{"compound": "BaRu2BP", "space_group": "I4mm", "method": "r²SCAN+D3(BJ)-ATM", "cell volume V (10 atoms) [Å³]": 186.1}
{"compound": "MnAlSn", "space_group": "P4/nmm", "method": "PBEsol", "cell volume V (6 atoms) [Å³]": 101.0}
{"compound": "CuIn2GeO6", "space_group": "P-6m2", "method": "r2SCAN", "cell volume V (10 atoms) [Å³]": 117.2}
{"compound": "W4(N2H)(N3)23", "space_group": "P1", "method": "HSE06+D3", "cell volume V (76 atoms) [Å³]": 1156}
{"compound": "SrMgAu2Zn", "space_group": "C2", "method": "PBEsol", "cell volume V [Å³]": 215.8, "number of atoms in the cell": 10}
{"compound": "hexagonal MnPtGa", "space_group": "P6_3/mmc", "method": "HSE06", "cell volume V [Å³]": 92.26, "number of atoms in the cell": 6, "volume per atom [Å³]": 15.38}
{"compound": "SeO2", "space_group": "P2_12_12_1", "method": "r2SCAN", "cell volume V (12 atoms) [Å³]": 184.3, "volume per atom [Å³]": 15.36}
{"compound": "LiNbIrAl", "space_group": "F-43m", "method": "HSE12", "cell volume V [Å³]": 227.1, "number of atoms in the cell": 16}
{"compound": "CaLaZn2Si2", "space_group": "P-3m1", "method": "r2SCAN", "cell volume V [Å³]": 131.1, "number of formula units Z": 1}
{"compound": "Sr2BeCrN4", "space_group": "I-4", "method": "r2SCAN", "cell volume V (Z = 2) [Å³]": 209.3, "volume per atom [Å³]": 13.08}
{"compound": "NaC4", "space_group": "Immm", "method": "r2SCAN", "cell volume V (20 atoms) [Å³]": 315.4}
{"compound": "Li2PtH2", "space_group": "Immm", "method": "r2SCAN", "cell volume V (10 atoms) [Å³]": 98.40, "volume per atom [Å³]": 9.840}
{"compound": "Cd15ZnSe16S16", "space_group": "R3", "method": "r2SCAN", "cell volume V (hexagonal axes) [Å³]": 3285, "number of formula units Z": 3}
{"compound": "KRhF5", "space_group": "Imma", "method": "r2SCAN", "cell volume V [Å³]": 447.4, "number of formula units Z": 4}
{"compound": "KCu2AuF8", "space_group": "C2/m", "method": "r2SCAN", "cell volume V [Å³]": 327.8, "number of formula units Z": 2}
{"compound": "ZrI4", "space_group": "P2/c", "method": "PET-OMAD-S+D3(BJ) (machine-learned potential)", "cell volume V [Å³]": 353.3, "number of formula units Z": 2}